DFT results

Q: What does r2SCAN meta-GGA give for Sr2Tc2Si2C (space group C2/m, #12)?
A: The density of states at the Fermi level is 0.57 per eV per atom.

Task: estimate the r2SCAN meta-GGA result for Mg3Au2In (space group Pmc2_1, #26).
Answer: density of states at the Fermi level 0.27 per eV per atom

Q: What does r2SCAN+rVV10 give for Fr2PdP (space group Amm2, #38)?
A: The density of states at the Fermi level is 0.38 per eV per atom.

Q: What does r2SCAN meta-GGA give for CuSn2 (space group Pnma, #62)?
A: The density of states at the Fermi level is 0.37 per eV per atom.